According to rVV10, HfNbN2 (P4/mmm) has a conventional cell volume (4 atoms) of 46.12 Å³.

According to r²SCAN+U+rVV10, FeTe3O7Cl (P2_1/c) has a conventional cell volume of 798.7 Å³ and a number of formula units Z of 4.